Calculated properties

orthorhombic Ag3ReBr8 (C222, No. 21) | r2SCAN+rVV10 | density of states at the Fermi level: 0.41 per eV per atom
orthorhombic Sr2MnGaTe5 (Cmc2_1, No. 36) | r2SCAN+rVV10 | density of states at the Fermi level: 0.16 per eV per atom
Cu3MgFe4O12 (Im-3) | r2SCAN+U | density of states at the Fermi level: 0.087 per eV per atom
monoclinic nickel arsenide sulfide (P2_1/c, No. 14) | r2SCAN | density of states at the Fermi level: 0.37 per eV per atom
tetragonal YAu2ZnAl (I-4m2, No. 119) | r2SCAN | density of states at the Fermi level: 0.47 per eV per atom
orthorhombic AgAl3 (Pmmn, No. 59) | r2SCAN | density of states at the Fermi level: 0.28 per eV per atom
tetragonal Ti8PtAu3 (P4/mmm, No. 123) | r2SCAN | density of states at the Fermi level: 0.43 per eV per atom
tetragonal TiPd12Sn3 (P4/mmm, No. 123) | r2SCAN | density of states at the Fermi level: 0.23 per eV per atom
orthorhombic Ti6Mn5Co (Immm, No. 71) | r2SCAN | density of states at the Fermi level: 0.69 per eV per atom
orthorhombic CrFe2Rh (Pmm2, No. 25) | r2SCAN | density of states at the Fermi level: 0.89 per eV per atom
wurtzite indium monobismuthide | r2SCAN+rVV10 | density of states at the Fermi level: 0.021 per eV per atom
monoclinic Pd2CuAu6 (C2/m, No. 12) | r2SCAN | density of states at the Fermi level: 0.28 per eV per atom
monoclinic Y5NS5 (C2/m, No. 12) | r2SCAN | density of states at the Fermi level: 0.27 per eV per atom
SrGa2Bi2 (P2/m) | r2SCAN+rVV10 | density of states at the Fermi level: 0.009 per eV per atom
orthorhombic Sc2NbRh5 (Pbam, No. 55) | r2SCAN | density of states at the Fermi level: 0.53 per eV per atom
hexagonal Sr3La (P-6m2, No. 187) | r2SCAN | density of states at the Fermi level: 0.40 per eV per atom
orthorhombic TaNb12Rh3 (Pmmm, No. 47) | r2SCAN | density of states at the Fermi level: 0.86 per eV per atom
triclinic La4Pt9Al24 (P-1, No. 2) | r2SCAN | density of states at the Fermi level: 0.20 per eV per atom
rhombohedral CaAg4Ga2 (R-3m, No. 166) | r2SCAN | density of states at the Fermi level: 0.34 per eV per atom
orthorhombic La3Rh2Ge7 (Cmmm, No. 65) | r2SCAN | density of states at the Fermi level: 0.50 per eV per atom
monoclinic Tl3Sr2CeSe6 (C2/m, No. 12) | r2SCAN+rVV10 | density of states at the Fermi level: 0.58 per eV per atom
tetragonal TiRh4Zn3 (P4/mmm, No. 123) | r2SCAN | density of states at the Fermi level: 0.34 per eV per atom
tetragonal Sc4TiGa5 (P4/mmm, No. 123) | r2SCAN | density of states at the Fermi level: 0.35 per eV per atom
tetragonal LaCo2Sb2 (P4/nmm, No. 129) | r2SCAN | density of states at the Fermi level: 0.61 per eV per atom